Compound & Symmetry & System & Functional & Theoretical E$_{gap}$ [eV] \\
\hline
Fr2LiBiBr6 & Fm-3m & - & r²SCAN+rVV10 & 3.31 \\
triclinic CdAgGaSe$_{2}$S & #1 & - & HSE06 & 1.12 \\
RuNi & P3m1 & (11-20) surface, 5.3 Å film & HISS & 0.00 \\
orthorhombic Hf(CN$_{2}$)$_{2}$ & #60 & - & DD-r²SCANH with spin-orbit coupling & 4.81 \\